Simulation summary

r2SCAN meta-GGA gives a random alloy of ScCo0.75Pt0.25Si in Pnma an average magnitude of the local Co spin moment (atomic spheres) of 0.84 μ_B. r2SCAN+U predicts that a randomly mixed alloy of BaMo<sub>0.75</sub>Nb<sub>0.25</sub>O<sub>3</sub> in #123 has an average magnitude of the local Mo spin moment (atomic spheres) of 1.20 μ_B. r2SCAN meta-GGA predicts that a randomly mixed alloy of Al<sub>3.5</sub>Fe<sub>0.5</sub>C<sub>3</sub> in #166 has an average magnitude of the local Fe spin moment (atomic spheres) of 3.09 μ_B.